Simulation summary

compound & symmetry & theory & result \\
\hline
Ir3PdAl4 & P4/mmm & DFT (r2SCAN) & magnitude of the Al quadrupole coupling constant 1.91 MHz; highest zero-field quadrupole resonance frequency of the Al nuclei 0.511 MHz \\
Cu2CaSiS4 & I-42m, no. 121 & DFT (r2SCAN) & magnitude of the Cu quadrupole coupling constant 15.2 MHz; highest zero-field quadrupole resonance frequency of the Cu nuclei 7.58 MHz; zz component of the Si electric-field-gradient tensor in its principal axis system 0.085 ×10²¹ V/m²; Si quadrupolar asymmetry parameter η_Q 0.00; zz component of the S electric-field-gradient tensor in its principal axis system 9.19 ×10²¹ V/m²; S quadrupolar asymmetry parameter η_Q 0.79 \\
ZrAuAl2 & Cmcm & DFT (r2SCAN) & magnitude of the Al quadrupole coupling constant 3.99 MHz; highest zero-field quadrupole resonance frequency of the Al nuclei 1.18 MHz \\
C10H6ClNO & P21/c & r²SCAN+rVV10 & magnitude of the N quadrupole coupling constant 4.60 MHz; highest zero-field quadrupole resonance frequency of the N nuclei 3.61 MHz; zz component of the Cl electric-field-gradient tensor in its principal axis system 33.1 ×10²¹ V/m²; Cl quadrupolar asymmetry parameter η_Q 0.18; magnitude of the Cl quadrupole coupling constant 65.3 MHz; highest zero-field quadrupole resonance frequency of the Cl nuclei 32.8 MHz \\
Zn4Rh3MgSr2 & P-4m2, no. 115 & DFT (r2SCAN) & magnitude of the Mg quadrupole coupling constant 7.58 MHz; highest zero-field quadrupole resonance frequency of the Mg nuclei 2.27 MHz \\
InBaIO6 & P312, no. 149 & DFT (r2SCAN) & magnitude of the In quadrupole coupling constant 141 MHz; highest zero-field quadrupole resonance frequency of the In nuclei 23.5 MHz; zz component of the I electric-field-gradient tensor in its principal axis system 1.57 ×10²¹ V/m²; I quadrupolar asymmetry parameter η_Q 0.00; magnitude of the I quadrupole coupling constant 26.1 MHz; highest zero-field quadrupole resonance frequency of the I nuclei 7.83 MHz \\
NiNb2B2 & Cmmm, no. 65 & DFT (r2SCAN) & magnitude of the Ni quadrupole coupling constant 13.9 MHz; highest zero-field quadrupole resonance frequency of the Ni nuclei 7.11 MHz; zz component of the B electric-field-gradient tensor in its principal axis system 0.13 ×10²¹ V/m²; B quadrupolar asymmetry parameter η_Q 0.67; magnitude of the B quadrupole coupling constant 0.130 MHz; highest zero-field quadrupole resonance frequency of the B nuclei 0.070 MHz \\
LaSF & P4/nmm & DFT (r2SCAN) & magnitude of the S quadrupole coupling constant 4.00 MHz; highest zero-field quadrupole resonance frequency of the S nuclei 2.00 MHz; zz component of the F electric-field-gradient tensor in its principal axis system 0.99 ×10²¹ V/m²; F quadrupolar asymmetry parameter η_Q 0.00 \\
FeRbCsF6 & I-4m2, no. 119 & r²SCAN+U & magnitude of the Rb quadrupole coupling constant 0.775 MHz; highest zero-field quadrupole resonance frequency of the Rb nuclei 0.388 MHz; zz component of the Fe electric-field-gradient tensor in its principal axis system 8.77 ×10²¹ V/m²; Fe quadrupolar asymmetry parameter η_Q 0.00 \\
NbTaZnO6 & P21212, no. 18 & DFT (r2SCAN) & magnitude of the Nb quadrupole coupling constant 57.1 MHz; highest zero-field quadrupole resonance frequency of the Nb nuclei 9.45 MHz \\
Cs2UB2O6 & R-3m, no. 166 & r²SCAN+U & magnitude of the B quadrupole coupling constant 2.59 MHz; highest zero-field quadrupole resonance frequency of the B nuclei 1.30 MHz; zz component of the O electric-field-gradient tensor in its principal axis system -6.29 ×10²¹ V/m²; O quadrupolar asymmetry parameter η_Q 0.71; magnitude of the O quadrupole coupling constant 3.89 MHz; highest zero-field quadrupole resonance frequency of the O nuclei 1.08 MHz \\
ZnRuMg2 & Imm2, no. 44 & DFT (r2SCAN) & magnitude of the Zn quadrupole coupling constant 11.6 MHz; highest zero-field quadrupole resonance frequency of the Zn nuclei 3.26 MHz \\
VNpI6 & P-31m, no. 162 & r²SCAN+U+rVV10 & magnitude of the I quadrupole coupling constant 386 MHz; highest zero-field quadrupole resonance frequency of the I nuclei 111 MHz \\
BaGeO3 & P-62m, no. 189 & DFT (r2SCAN) & magnitude of the Ge quadrupole coupling constant 66.7 MHz; highest zero-field quadrupole resonance frequency of the Ge nuclei 11.0 MHz \\
HoRbO2 & R-3m, no. 166 & DFT (r2SCAN) & magnitude of the O quadrupole coupling constant 0.100 MHz; highest zero-field quadrupole resonance frequency of the O nuclei 0.030 MHz \\
C13H9BrF3N & P21/m, no. 11 & r²SCAN+rVV10 & magnitude of the Br quadrupole coupling constant 567 MHz; highest zero-field quadrupole resonance frequency of the Br nuclei 285 MHz \\
NiVGe & Pnma, no. 62 & DFT (r2SCAN) & magnitude of the Ni quadrupole coupling constant 4.59 MHz; highest zero-field quadrupole resonance frequency of the Ni nuclei 2.48 MHz; zz component of the Ge electric-field-gradient tensor in its principal axis system -2.87 ×10²¹ V/m²; Ge quadrupolar asymmetry parameter η_Q 0.66; magnitude of the Ge quadrupole coupling constant 13.6 MHz; highest zero-field quadrupole resonance frequency of the Ge nuclei 2.19 MHz \\
MnMgLa2O6 & C2/m, no. 12 & r²SCAN+U & magnitude of the Mg quadrupole coupling constant 0.900 MHz; highest zero-field quadrupole resonance frequency of the Mg nuclei 0.252 MHz; zz component of the Mn electric-field-gradient tensor in its principal axis system -0.33 ×10²¹ V/m²; Mn quadrupolar asymmetry parameter η_Q 0.73; magnitude of the Mn quadrupole coupling constant 2.66 MHz; highest zero-field quadrupole resonance frequency of the Mn nuclei 0.736 MHz \\
AlGa2La8 & Immm, no. 71 & DFT (r2SCAN) & magnitude of the Al quadrupole coupling constant 5.35 MHz; highest zero-field quadrupole resonance frequency of the Al nuclei 1.59 MHz \\
C8H16Cl2O2Pt & C2/c & r²SCAN+rVV10 & magnitude of the Cl quadrupole coupling constant 30.3 MHz; highest zero-field quadrupole resonance frequency of the Cl nuclei 15.1 MHz \\
ZrHfGeC & P-6m2, no. 187 & DFT (r2SCAN) & magnitude of the Zr quadrupole coupling constant 4.51 MHz; highest zero-field quadrupole resonance frequency of the Zr nuclei 1.35 MHz; zz component of the C electric-field-gradient tensor in its principal axis system 0.14 ×10²¹ V/m²; C quadrupolar asymmetry parameter η_Q 0.00 \\
Rh2GeSb & Pmn21, no. 31 & DFT (r2SCAN) & magnitude of the Sb quadrupole coupling constant 166 MHz; highest zero-field quadrupole resonance frequency of the Sb nuclei 46.4 MHz \\
Ga2ScNaI6 & R3, no. 146 & r²SCAN+rVV10 & magnitude of the Sc quadrupole coupling constant 0.285 MHz; highest zero-field quadrupole resonance frequency of the Sc nuclei 0.061 MHz \\
Sr2PdAl2 & C2/c & DFT (r2SCAN) & magnitude of the Pd quadrupole coupling constant 120 MHz; highest zero-field quadrupole resonance frequency of the Pd nuclei 32.1 MHz; zz component of the Al electric-field-gradient tensor in its principal axis system -2.60 ×10²¹ V/m²; Al quadrupolar asymmetry parameter η_Q 0.89; magnitude of the Al quadrupole coupling constant 9.22 MHz; highest zero-field quadrupole resonance frequency of the Al nuclei 2.48 MHz \\
MgSr2TeO6 & C2/m, no. 12 & DFT (r2SCAN) & magnitude of the Mg quadrupole coupling constant 0.523 MHz; highest zero-field quadrupole resonance frequency of the Mg nuclei 0.153 MHz; zz component of the Te electric-field-gradient tensor in its principal axis system 0.33 ×10²¹ V/m²; Te quadrupolar asymmetry parameter η_Q 0.57 \\
In2Pd3Sb & Cmcm, no. 63 & DFT (r2SCAN) & magnitude of the Sb quadrupole coupling constant 55.3 MHz; highest zero-field quadrupole resonance frequency of the Sb nuclei 15.9 MHz \\
CaPd2Zn9 & I41/amd & DFT (r2SCAN) & magnitude of the Pd quadrupole coupling constant 59.2 MHz; highest zero-field quadrupole resonance frequency of the Pd nuclei 16.1 MHz \\
Ga3IrSc2 & P63/mmc, no. 194 & DFT (r2SCAN) & magnitude of the Ga quadrupole coupling constant 27.9 MHz; highest zero-field quadrupole resonance frequency of the Ga nuclei 14.0 MHz \\
MgZnAl & Pnma & DFT (r2SCAN) & magnitude of the Zn quadrupole coupling constant 9.55 MHz; highest zero-field quadrupole resonance frequency of the Zn nuclei 2.78 MHz; zz component of the Al electric-field-gradient tensor in its principal axis system -1.00 ×10²¹ V/m²; Al quadrupolar asymmetry parameter η_Q 0.54; magnitude of the Al quadrupole coupling constant 3.53 MHz; highest zero-field quadrupole resonance frequency of the Al nuclei 1.01 MHz \\
PdIrTa2 & P4/mmm, no. 123 & DFT (r2SCAN) & magnitude of the Pd quadrupole coupling constant 65.2 MHz; highest zero-field quadrupole resonance frequency of the Pd nuclei 19.6 MHz \\
MnLiAs & P4/nmm, no. 129 & DFT (r2SCAN) & magnitude of the Mn quadrupole coupling constant 14.0 MHz; highest zero-field quadrupole resonance frequency of the Mn nuclei 4.21 MHz; zz component of the As electric-field-gradient tensor in its principal axis system -1.83 ×10²¹ V/m²; As quadrupolar asymmetry parameter η_Q 0.00; magnitude of the As quadrupole coupling constant 13.8 MHz; highest zero-field quadrupole resonance frequency of the As nuclei 6.89 MHz \\
Cd2SrCs2S4 & C2/m, no. 12 & r²SCAN+rVV10 & magnitude of the Sr quadrupole coupling constant 56.0 MHz; highest zero-field quadrupole resonance frequency of the Sr nuclei 9.30 MHz; zz component of the Cd electric-field-gradient tensor in its principal axis system -7.71 ×10²¹ V/m²; Cd quadrupolar asymmetry parameter η_Q 0.62 \\